[optB88-vdW] TaAsO5 [No. 129]: unit cell volume (14 atoms) = 179.8 Å³, volume per atom = 12.84 Å³
[DFT (PBEsol)] Cu2HgSiSe4 [Pmn21]: unit-cell volume = 354.0 Å³, number of atoms in the cell = 16
[DFT (PBEsol)] BeZnSnPbSb4 [No. 82]: unit cell volume (16 atoms) = 477.1 Å³
[DFT (PBEsol)] UMn2Ge2 [No. 139]: conventional cell volume = 158.2 Å³, number of atoms in the cell = 10
[r2SCAN meta-GGA] LiOH [No. 129]: volume of the unit cell = 52.74 Å³, number of atoms in the cell = 6
[r2SCAN meta-GGA] Rb2LiNbO4 [No. 4]: unit-cell volume (Z = 2) = 281.6 Å³
[r2SCAN meta-GGA] BaCr2P2 [No. 139]: conventional cell volume = 205.6 Å³, number of formula units Z = 2
[PET-MAD-S 1.6 (machine-learned potential)] CoNiGeSi [No. 26]: unit cell volume = 98.96 Å³, number of formula units Z = 2
[r2SCAN+rVV10] Na2Si(BO3)2 [No. 166]: cell volume V (hexagonal axes, 33 atoms) = 304.3 Å³
[PET-OMAD-S (machine-learned potential)] AuBS2 [No. 122]: unit cell volume (16 atoms) = 249.9 Å³
[r2SCAN meta-GGA] Y2Ir3Ga [No. 166]: conventional cell volume (hexagonal axes, 18 atoms) = 321.1 Å³, volume per atom = 17.84 Å³
[HSEsol] Mg5Ga6O14 [No. 2]: volume of the conventional unit cell = 488.0 Å³, number of formula units Z = 2